250 nm Ga14In22N36 layer (doping level 1E17/cm³) containing Cd impurities by VASP (PBE+U) => solar cell efficiency η 15.0 %